Computed values

1. tetragonal Ga3InPt4Ba2 in P-4m2: DFT (r2SCAN) occupation n_5p per In atom 2.0, In 5p-band center vs. EF (occupied states) -3.51 eV, occupation n_4s per Ga atom 1.4, Ga 4s-band center vs. EF (occupied states) -6.46 eV, occupation n_4p per Ga atom 2.2, Ga 4p-band center vs. EF (occupied states) -3.24 eV
2. FrLuSe2 in R-3m: r²SCAN+rVV10 occupation n_5d per Lu atom 1.8, occupation n_4f per Lu atom 14, lutetium 4f band centre (filled states only, valence band top at zero) -4.15 eV, occupation n_4p per Se atom 4.9, selenium 4p band centre (filled states only, valence band top at zero) -1.68 eV
3. orthorhombic Sn2PdLa5 in Pbam: DFT (r2SCAN) occupation n_5s per Sn atom 1.4, Sn 5s-band center vs. EF (occupied states) -6.93 eV, occupation n_5p per Sn atom 3.0, Sn 5p-band center vs. EF (occupied states) -1.56 eV
4. NaCrAsO in Pmma: DFT (r2SCAN) occupation n_2p per O atom 5.0, O 2p-band center vs. EF (occupied states) -4.31 eV
5. orthorhombic SnLaGe in Cmcm: DFT (r2SCAN) occupation n_5p per Sn atom 2.6, Sn 5p-band center vs. EF (occupied states) -2.16 eV, occupation n_4s per Ge atom 1.4, Ge 4s-band center vs. EF (occupied states) -8.04 eV, occupation n_4p per Ge atom 2.7, Ge 4p-band center vs. EF (occupied states) -2.21 eV
6. monoclinic Mn5Li6SbO12 in C2: r²SCAN+U occupation n_3d per Mn atom 5.0, manganese 3d band centre (filled states only, valence band top at zero) -3.83 eV, occupation n_5s per Sb atom 0.7, antimony 5s band centre (filled states only, valence band top at zero) -9.43 eV, occupation n_5p per Sb atom 1.1, antimony 5p band centre (filled states only, valence band top at zero) -6.37 eV
7. triclinic GaCsCl3 in P-1: r²SCAN+rVV10 occupation n_5p per Cs atom 6.0, cesium 5p band centre (filled states only, valence band top at zero) -6.76 eV, occupation n_4s per Ga atom 1.0, gallium 4s band centre (filled states only, valence band top at zero) -6.23 eV, occupation n_4p per Ga atom 1.6, occupation n_3p per Cl atom 5.5
8. hexagonal PbAgEr in P-62m: DFT (r2SCAN) occupation n_5d per Er atom 2.0, Er 5d-band center vs. EF (occupied states) -2.41 eV, occupation n_4d per Ag atom 9.8, Ag 4d-band center vs. EF (occupied states) -5.27 eV, occupation n_6s per Pb atom 1.5, Pb 6s-band center vs. EF (occupied states) -9.49 eV
9. Na2BeGeCl6 in R3: r²SCAN+rVV10 occupation n_4s per Ge atom 1.8, germanium 4s band centre (filled states only, valence band top at zero) -5.13 eV, occupation n_4p per Ge atom 1.7, occupation n_3p per Cl atom 5.5, chlorine 3p band centre (filled states only, valence band top at zero) -2.48 eV
10. monoclinic CsH3Se2O8 in P21/c: DFT (r2SCAN) occupation n_5p per Cs atom 6.0, cesium 5p band centre (filled states only, valence band top at zero) -4.82 eV, occupation n_1s per H atom 0.4, hydrogen 1s band centre (filled states only, valence band top at zero) -6.88 eV, occupation n_4p per Se atom 1.5, selenium 4p band centre (filled states only, valence band top at zero) -5.10 eV
11. SrLa2InN in P4/mmm: r²SCAN+rVV10 occupation n_5d per La atom 1.9, La 5d-band center vs. EF (occupied states) -1.63 eV, occupation n_4f per La atom 0.2, La 4f-band center vs. EF (occupied states) -1.69 eV, occupation n_5s per In atom 1.3, In 5s-band center vs. EF (occupied states) -4.87 eV
12. MnSiB in P21/m: DFT (r2SCAN) occupation n_3d per Mn atom 6.0, Mn 3d-band center vs. EF (occupied states) -2.28 eV, occupation n_3p per Si atom 2.7, Si 3p-band center vs. EF (occupied states) -5.32 eV, occupation n_2p per B atom 2.6, B 2p-band center vs. EF (occupied states) -4.76 eV
13. LaSc2Zr in P4/mmm: DFT (r2SCAN) occupation n_4d per Zr atom 3.3, Zr 4d-band center vs. EF (occupied states) -1.05 eV
14. monoclinic KRb2CsBr4 in P2/m: r²SCAN+rVV10 occupation n_5p per Cs atom 6.0, cesium 5p band centre (filled states only, valence band top at zero) -6.15 eV, occupation n_4p per Rb atom 6.0, rubidium 4p band centre (filled states only, valence band top at zero) -8.77 eV, occupation n_3p per K atom 6.0, potassium 3p band centre (filled states only, valence band top at zero) -11.69 eV
15. trigonal Cu8HfMg3 in P3m1: DFT (r2SCAN) occupation n_5d per Hf atom 3.5, Hf 5d-band center vs. EF (occupied states) -2.45 eV, occupation n_3d per Cu atom 9.8, Cu 3d-band center vs. EF (occupied states) -3.25 eV
16. monoclinic Ca4GdO10B3 in Cm: DFT (r2SCAN) occupation n_5d per Gd atom 1.2, gadolinium 5d band centre (filled states only, valence band top at zero) -2.30 eV, occupation n_4f per Gd atom 7.1, gadolinium 4f band centre (filled states only, valence band top at zero) -2.12 eV, occupation n_2p per B atom 1.1, boron 2p band centre (filled states only, valence band top at zero) -4.14 eV
17. rhombohedral Au12Pd5La2 in R-3m: DFT (r2SCAN) occupation n_5d per Au atom 9.7, Au 5d-band center vs. EF (occupied states) -4.45 eV
18. trigonal PtFeSrO6 in P312: DFT (r2SCAN) occupation n_3d per Fe atom 5.7, iron 3d band centre (filled states only, valence band top at zero) -4.29 eV, occupation n_5d per Pt atom 7.3, platinum 5d band centre (filled states only, valence band top at zero) -4.47 eV, occupation n_2p per O atom 4.9, oxygen 2p band centre (filled states only, valence band top at zero) -3.22 eV
19. triclinic C10H14B2Cl4N2O4Pd in P-1: r²SCAN+rVV10 occupation n_2p per B atom 1.3, boron 2p band centre (filled states only, valence band top at zero) -5.50 eV, occupation n_2p per C atom 2.8, carbon 2p band centre (filled states only, valence band top at zero) -5.52 eV, occupation n_2p per O atom 4.9, oxygen 2p band centre (filled states only, valence band top at zero) -4.56 eV
20. tetragonal In8RhU2 in P4/mmm: DFT (r2SCAN) occupation n_6d per U atom 3.0, U 6d-band center vs. EF (occupied states) -2.58 eV, occupation n_5f per U atom 2.9, U 5f-band center vs. EF (occupied states) -0.83 eV, occupation n_4d per Rh atom 8.4, Rh 4d-band center vs. EF (occupied states) -2.49 eV
21. tetragonal Al2Cu5Mg in I41/amd: DFT (r2SCAN) occupation n_3d per Cu atom 9.8, Cu 3d-band center vs. EF (occupied states) -3.60 eV, occupation n_3p per Al atom 3.1, Al 3p-band center vs. EF (occupied states) -3.68 eV
22. cubic AlNiCoV in F-43m: DFT (r2SCAN) occupation n_3d per V atom 4.0, V 3d-band center vs. EF (occupied states) -2.25 eV, occupation n_3d per Co atom 7.9, Co 3d-band center vs. EF (occupied states) -2.64 eV, occupation n_3d per Ni atom 8.8, Ni 3d-band center vs. EF (occupied states) -3.07 eV
23. orthorhombic RhNi14Mo in Amm2: DFT (r2SCAN) occupation n_4d per Mo atom 5.4, Mo 4d-band center vs. EF (occupied states) -3.58 eV, occupation n_3d per Ni atom 8.8, Ni 3d-band center vs. EF (occupied states) -2.24 eV, occupation n_4d per Rh atom 8.3, Rh 4d-band center vs. EF (occupied states) -3.58 eV
24. orthorhombic perovskite SnCdO3: DFT (r2SCAN) occupation n_4d per Cd atom 10, cadmium 4d band centre (filled states only, valence band top at zero) -6.19 eV, occupation n_5s per Sn atom 0.6, tin 5s band centre (filled states only, valence band top at zero) -6.44 eV, occupation n_5p per Sn atom 0.9, tin 5p band centre (filled states only, valence band top at zero) -3.83 eV
25. triclinic RuCo3La4O12 in P-1: r²SCAN+U occupation n_5d per La atom 1.1, lanthanum 5d band centre (filled states only, valence band top at zero) -3.37 eV, occupation n_4f per La atom 0.2, lanthanum 4f band centre (filled states only, valence band top at zero) -2.36 eV, occupation n_3d per Co atom 7.1, cobalt 3d band centre (filled states only, valence band top at zero) -2.75 eV
26. monoclinic AuAg8Pd2 in C2/m: DFT (r2SCAN) occupation n_4d per Pd atom 9.5, Pd 4d-band center vs. EF (occupied states) -2.13 eV, occupation n_4d per Ag atom 9.9, Ag 4d-band center vs. EF (occupied states) -4.64 eV, occupation n_5d per Au atom 9.8, Au 5d-band center vs. EF (occupied states) -4.36 eV
27. hexagonal SnY4GeN2 in P-6m2: DFT (r2SCAN) occupation n_4d per Y atom 1.8, Y 4d-band center vs. EF (occupied states) -2.66 eV, occupation n_5s per Sn atom 1.5, Sn 5s-band center vs. EF (occupied states) -7.27 eV, occupation n_5p per Sn atom 2.8, Sn 5p-band center vs. EF (occupied states) -2.27 eV
28. KLuGe2O6 in C2/c: DFT (r2SCAN) occupation n_4s per Ge atom 0.5, germanium 4s band centre (filled states only, valence band top at zero) -7.09 eV, occupation n_4p per Ge atom 1.0, germanium 4p band centre (filled states only, valence band top at zero) -3.87 eV, occupation n_2p per O atom 5.0, oxygen 2p band centre (filled states only, valence band top at zero) -2.07 eV
29. cubic Ga2Ni6La3 in Im-3m: DFT (r2SCAN) occupation n_5d per La atom 2.5, La 5d-band center vs. EF (occupied states) -2.46 eV, occupation n_4f per La atom 0.2, La 4f-band center vs. EF (occupied states) -1.79 eV, occupation n_3d per Ni atom 8.8, Ni 3d-band center vs. EF (occupied states) -1.92 eV
30. Ca2RhPuO6 in P21/c: r²SCAN+U occupation n_4d per Rh atom 7.2, rhodium 4d band centre (filled states only, valence band top at zero) -2.45 eV, occupation n_6d per Pu atom 1.6, plutonium 6d band centre (filled states only, valence band top at zero) -4.44 eV, occupation n_5f per Pu atom 4.8, plutonium 5f band centre (filled states only, valence band top at zero) -2.28 eV
31. cubic WO3: DFT (r2SCAN) occupation n_5d per W atom 3.0, tungsten 5d band centre (filled states only, valence band top at zero) -4.64 eV, occupation n_2p per O atom 4.8, oxygen 2p band centre (filled states only, valence band top at zero) -2.86 eV
32. tetragonal Pt5TiSi in P4/mmm: DFT (r2SCAN) occupation n_3d per Ti atom 2.7, Ti 3d-band center vs. EF (occupied states) -3.59 eV, occupation n_5d per Pt atom 9.0, Pt 5d-band center vs. EF (occupied states) -4.31 eV, occupation n_3p per Si atom 2.9, Si 3p-band center vs. EF (occupied states) -5.62 eV